Calculated properties

| crystal | space group | theory | mean distance from Cs to its 8 nearest neighbours [Å] |
|---|---|---|---|
| cesium thallium mercury sulfide (CsTlHgS2) | #13 | DFT-r2SCAN | 3.750 |